crystal, symmetry, theory, result
BaLaIn2Sn2, P-3m1, DFT-r2SCAN, average Bader volume of Ba 31.0 Å3; average Bader volume of La 25.9 Å3; average Bader volume of In 33.8 Å3; average Bader volume of Sn 37.0 Å3
Al2CoY, "Cmcm, orthorhombic", DFT-r2SCAN, average Bader volume of Y 16.0 Å3; average Bader volume of Co 27.7 Å3; average Bader volume of Al 13.4 Å3
SmOBr, P4/nmm, r2SCAN+rVV10, average Bader volume of Sm 16.4 Å3; average Bader volume of O 12.3 Å3; average Bader volume of Br 32.7 Å3
Fe4Ni7Rh, P-1, DFT-r2SCAN, average Bader volume of Fe 10.6 Å3; average Bader volume of Ni 11.2 Å3; average Bader volume of Rh 15.1 Å3
IrRh, "I4_1/amd, tetragonal", DFT-r2SCAN, average Bader volume of Rh 13.0 Å3; average Bader volume of Ir 14.9 Å3
RaZn2P2, I4/mmm, DFT-r2SCAN, average Bader volume of Ra 29.7 Å3; average Bader volume of Zn 13.5 Å3; average Bader volume of P 27.0 Å3
Ga4ZnPt3Y2, "P-4m2, tetragonal", DFT-r2SCAN, average Bader volume of Y 15.8 Å3; average Bader volume of Pt 25.5 Å3; average Bader volume of Zn 15.2 Å3; average Bader volume of Ga 15.0 Å3
NpTlCsBr6, "P-31c, trigonal", r2SCAN+U, average Bader volume of Cs 41.2 Å3; average Bader volume of Tl 35.2 Å3; average Bader volume of Np 19.7 Å3; average Bader volume of Br 42.1 Å3